First-principles data

Task: estimate the r2SCAN+rVV10 with HSE06 band edges result for the zinc-blende AlSb(110)/cubic CdS(110) interface.
Answer: valence band offset (AlSb relative to CdS) 1.85 eV and conduction band offset (AlSb relative to CdS) 1.30 eV